Simulation summary

Pd2In3 (space group #164) by PET-OMAD-S (machine-learned potential) → modulus of rigidity (Hill average) 36.84 GPa, VRH Young's modulus 98.57 GPa, C11 143.8 GPa, C12 82.04 GPa, C13 67.10 GPa, C33 195.2 GPa